[r2SCAN+rVV10, harmonic] CsAgHfSe2S (P21/m): ratio of the lowest phonon gap's upper edge to its lower (1 if there is no gap) by r2SCAN = 1.07, zero-point energy by r2SCAN = 24.9 meV per atom, vibrational entropy at 298 K by r2SCAN = 245.4 J/(mol K)